tetragonal Nb2Ba3O5S2 in I4/mmm was studied in r2SCAN, where its N(EF) equals 0.21 per eV per atom. Within r2SCAN, tetragonal In2PtRh in P4/mmm is found to have a N(EF) of 0.34 per eV per atom.